DFT results

Calculations on Pb4Cd2Se5Te (space group P-3m1) (+0.75% biaxial strain in the (0001) plane) with hybrid DFT (HSE06) yield an atomic volume of 28.2 Å³/atom.
With DFT (r2SCAN), we obtain for SrPtGa2Ge (space group Imm2) an absorptive part ε2 of the interband dielectric function averaged from 800 to 2500 nm of 22.
With hybrid DFT (HSE06), we obtain for interstitial Ge in Ca2Ge3O8 (space group C2/m) (remark: further charges may be stable) a (4+/2+) CTL above the VBM of 2.99 eV, a (4+/2+) CTL below the CBM of 2.07 eV, a (2+/+) CTL above the VBM of 3.53 eV, a (2+/+) CTL below the CBM of 1.52 eV, a (+/2−) CTL above the VBM of 4.24 eV and a (+/2−) CTL below the CBM of 0.82 eV.
With r2SCAN with hybrid band edges, we obtain for the a-Ge0.9Ta0.1O2.05/4H-SiC interface (remark: a learned potential made the glass; this method failed a lab check: barrier for electrons) a conduction-band offset ΔEc (insulator relative to the semiconductor) of 0.275 eV.